Computed values

r2SCAN + SOC gives tetragonal HfFeCo₂B (P4/mmm) a m_L(Fe) with spins along the c direction of 0.044 μB, a m_L(Co) with spins along the c direction of -0.003 μB and a local orbital moment on Co for spin quantisation along the a axis of 0.006 μB.
HSE06 hybrid DFT predicts that substitutional tin on the indium site (Sn_In) in tetragonal AgIn₂AsS₂ (I4̄m2) has a (0/+1) CTL above the VBM of 0.80 eV and a donor ionization energy (0/+1) of 0.00 eV.
r2SCAN meta-GGA predicts that the monoclinic V₈MoTc₂(403̄) surface (C2/m) has a γ_surf of 2.96 J/m².
DD-RSH-CAM gives a bromine vacancy (V_Br) in orthorhombic Li₂MgBr₄ (Cmmm) (4g site at (0.26, 0, 0)) (remark: further charges may be stable) a (-1/+1) CTL above the VBM of 5.57 eV and a (-1/+1) CTL below the CBM of 1.89 eV.